Simulation summary

MgHg4Zn2Te7 (Imm2, #44) by SevenNet-l3i5+D3(BJ) (machine-learned potential) => unit cell volume (Z = 2) 917.9 Å³, volume per atom 32.78 Å³
Na5Hg3 (C2/m, #12) by PBE => unit cell volume 932.5 Å³, number of atoms in the cell 32
Ca2TaSnO6 (P4/mmm, #123) by MACE-MPA-0 (machine-learned potential) => unit cell volume 134.7 Å³, number of atoms in the cell 10
LiVO2F2 (P2/c, #13) by r2SCAN+U => unit cell volume (Z = 2) 126.8 Å³